Computed values

1. InGaAs2 (P4/nmm): PBEsol cell volume 169.5 Å³, number of formula units Z 2
2. BaBAsO5 (P3121): HSE06 cell volume 331.2 Å³, number of formula units Z 3
3. MgBeS4 (P21/c): PBE cell volume 198.8 Å³, number of formula units Z 2
4. CaGeTe2 (Pm): r²SCAN cell volume 125.0 Å³, number of atoms in the cell 4
5. NbAsO3 (P21): r²SCAN+rVV10 cell volume 289.0 Å³, number of formula units Z 4
6. Ta2Rh2GaAl (Amm2): HSE06 cell volume (12 atoms) 180.6 Å³
7. KSc2InS4 (P2/m): r²SCAN+rVV10 cell volume 179.8 Å³, number of formula units Z 1
8. BaCoO2 (Cmce): r²SCAN cell volume 504.3 Å³, number of atoms in the cell 32
9. Pb2CuTeO6 (Fm-3m): PBE cell volume 544.2 Å³, number of atoms in the cell 40, volume per atom 13.61 Å³
10. WV4 (I4/m): MACE-MPA-0 (machine-learned potential) cell volume (10 atoms) 139.4 Å³, volume per atom 13.94 Å³
11. zinc diarsenide (ZnAs2) (I4122): PET-OMAD-S (machine-learned potential) cell volume (12 atoms) 249.5 Å³
12. RbCa3ZnPAs2 (Pmm2): PET-OMAD-S (machine-learned potential) cell volume (8 atoms) 236.0 Å³